Computed values

formula; symmetry; functional; remark; result
Ti2TaCu6; #191; r²SCAN; -; "unit cell volume (Z = 1) 118.5 Å³; volume per atom 13.16 Å³"
Ti3Ta3C4N2; P4mm; HSE06; -; "unit cell volume 124.1 Å³; number of formula units Z 1"
TaWCo4; #216; EAM (force field); -; "unit-cell volume 310.6 Å³; number of formula units Z 4; volume per atom 12.94 Å³"
ZnGeSbP; #24; PET-OMat-S (machine-learned potential); -; cell volume (Z = 4) 397.1 Å³
LaBiAl2O6; R32; MACE-MPA-0+D3(BJ) (machine-learned potential); -; "cell volume (hexagonal axes) 329.2 Å³; number of atoms in the cell 30; volume per atom 10.97 Å³"
Ta2SnO6; C2/m; MACE-MPA-0 (machine-learned potential); -; cell volume V (18 atoms) 269.2 Å³
AgTaO3; #167; PET-OMAD-S+D3(BJ) (machine-learned potential); -; "unit-cell volume (hexagonal axes) 352.3 Å³; number of atoms in the cell 30"
RuFe3C4; R3; PBEsol; -; "cell volume V (hexagonal axes, 24 atoms) 210.9 Å³; volume per atom 8.788 Å³"
Dy4GaSbS9; #41; r2SCAN+rVV10; -; unit cell volume (Z = 8) 2587 Å³
KAgHfF6; #149; r²SCAN; -; "unit cell volume 164.9 Å³; number of atoms in the cell 9"
rock-salt NaF; Fm-3m; PET-OMAD-S (machine-learned potential); -; "volume of the conventional unit cell (8 atoms) 100.4 Å³; volume per atom 12.55 Å³"
YBiCl6; P4/mmm; LDA; -; cell volume (8 atoms) 290.9 Å³
HfZrTiSe6; P3m1; PBE+D3(BJ); -; "unit-cell volume 206.5 Å³; number of formula units Z 1"
In3Ga3AsPSb4; #8; MACE-MPA-0+D3(BJ) (machine-learned potential); -; "unit-cell volume 694.3 Å³; number of atoms in the cell 24"
BaAg2GeTe4; #23; r2SCAN+rVV10; -; conventional cell volume (Z = 2) 511.5 Å³
NaVO(AsO4); #14; r2SCAN+U; -; "unit-cell volume (32 atoms) 377.3 Å³; volume per atom 11.79 Å³"
ZrTiN2O; #12; r2SCAN+rVV10; -; "volume of the unit cell 241.8 Å³; number of formula units Z 4"
SrCaSi; #62; r²SCAN; -; unit cell volume (12 atoms) 362.9 Å³
face-centered cubic Ru; -; PBE; -; unit-cell volume (4 atoms) 55.26 Å³
MnInAl; #47; PET-OMat-S (machine-learned potential); -; "conventional cell volume (Z = 2) 110.9 Å³; volume per atom 18.48 Å³"
GaAsO4; P2/c; r2SCAN+rVV10; -; "unit-cell volume 466.6 Å³; number of atoms in the cell 36"
PtCu3; Pm-3m; PBEsol; -; cell volume V (Z = 1) 49.75 Å³
Mn6GaSn; #187; PBE; not the ground state; "conventional cell volume 104.2 Å³; number of formula units Z 1"
Nb5Te4; I4/m; PBE; -; "unit-cell volume 399.6 Å³; number of formula units Z 2; volume per atom 22.20 Å³"